Simulation summary

Crystal, Space group, Functional, Remark, Result
ferroelectric LiTaO3, R3c, SevenNet-0 (machine-learned potential), -, "volume of the conventional unit cell (hexagonal axes, 30 atoms) 326.5 Å³"
Mg15In4Ga, "P4/mmm, no. 123", DFT-r2SCAN, -, cell volume 436.4 Å³; number of formula units Z 1
MgZrZnGa, "Pmmm, no. 47", DFT-r2SCAN, -, conventional cell volume 70.96 Å³; number of formula units Z 1; volume per atom 17.74 Å³
CaY8Bi7Te24, R3m, DFT-r2SCAN, -, "volume of the conventional unit cell (hexagonal axes, 120 atoms) 4363 Å³"
rock-salt calcium monotelluride, "Fm-3m, no. 225", DFT-PBEsol, -, unit cell volume (8 atoms) 249.1 Å³
AlBAs2, "P-4m2, no. 115", DFT (LDA), -, unit-cell volume 70.36 Å³; number of atoms in the cell 4
Cs4RhO4, I4/m, r2SCAN+D3(BJ), not the ground state, cell volume (18 atoms) 434.5 Å³
AgCuPdSn, "R3m, no. 160", DFT-PBEsol, -, "unit cell volume (hexagonal axes, Z = 6) 382.4 Å³"
Zr2NbAg, "P4/mmm, no. 123", MACE-MPA-0 (machine-learned potential), -, unit cell volume 82.61 Å³; number of atoms in the cell 4
CoPt2, "Immm, no. 71", PET-OMat-S (machine-learned potential), -, volume of the conventional unit cell 85.73 Å³; number of formula units Z 2
MnRhTe, F-43m, optB88-vdW, -, unit cell volume 238.9 Å³; number of formula units Z 4; volume per atom 19.90 Å³
Na2InGaS4, "I-4, no. 82", WC, -, unit cell volume 393.3 Å³; number of formula units Z 2; volume per atom 24.58 Å³
NdTe2 (neodymium ditelluride), "P4/nmm, no. 129", DFT-PBE, -, volume of the unit cell 186.6 Å³; number of formula units Z 2; volume per atom 31.10 Å³
AuRhS2, "P2/c, no. 13", HISS, -, cell volume V (Z = 2) 146.6 Å³; volume per atom 18.32 Å³
PdAlCl6, "P-1, no. 2", PET-OMAD-S (machine-learned potential), -, unit cell volume 163.3 Å³; number of formula units Z 1; volume per atom 20.41 Å³
B4AlSb3As2, Imm2, BEEF-vdW, -, cell volume (20 atoms) 371.2 Å³; volume per atom 18.56 Å³
ordered GeSe0.5Te0.5, "Pmn2_1, no. 31", r2SCAN+rVV10, -, unit cell volume (8 atoms) 208.3 Å³; volume per atom 26.04 Å³
CePd2In, "Fm-3m, no. 225", optPBE-vdW, -, conventional cell volume 336.0 Å³; number of atoms in the cell 16
AlCu, "Cmmm, no. 65", DFT-r2SCAN, -, unit cell volume 178.6 Å³; number of formula units Z 6; volume per atom 14.88 Å³
Nb4Co3Ni3Al2, Pm, DFT-PBEsol, -, volume of the unit cell 155.6 Å³; number of atoms in the cell 12
CaGdCuS3, Cmcm, DFT-r2SCAN, -, unit cell volume 503.8 Å³; number of atoms in the cell 24
ZrSnSiGeO8, I-4m2, DFT-r2SCAN, -, unit cell volume 270.5 Å³; number of atoms in the cell 24
Mo6AlSi, "P4/mmm, no. 123", PET-OMat-S (machine-learned potential), -, unit cell volume 122.5 Å³; number of atoms in the cell 8; volume per atom 15.31 Å³
LiF, P63/mmc, DFT-r2SCAN, -, unit-cell volume (Z = 4) 63.68 Å³; volume per atom 7.960 Å³
hexagonal tungsten monocarbide, "P-6m2, no. 187", DFT-PBEsol, -, conventional cell volume 20.57 Å³; number of atoms in the cell 2
NaLiZrMoO6, R3, DFT-PBE, -, unit-cell volume (hexagonal axes) 353.9 Å³; number of formula units Z 3
normal spinel Zn2SnO4, Fd-3m, SevenNet-0+D3(BJ) (machine-learned potential), -, cell volume (Z = 8) 661.1 Å³
PdNb2Te6, C2/m, rVV10, -, unit cell volume 508.2 Å³; number of atoms in the cell 18
Cs2O8IBr, I-4m2, DFT-PBEsol, -, unit cell volume 503.5 Å³; number of atoms in the cell 24
Fe6Ni5Ga, "Immm, no. 71", DFT-r2SCAN, -, volume of the unit cell 274.3 Å³; number of atoms in the cell 24; volume per atom 11.43 Å³
W2CrO9, "Cmmm, no. 65", DFT-PBEsol, -, cell volume 342.8 Å³; number of formula units Z 2
CrPd4, "I4/m, no. 87", DFT (LDA), not the ground state, cell volume 137.8 Å³; number of atoms in the cell 10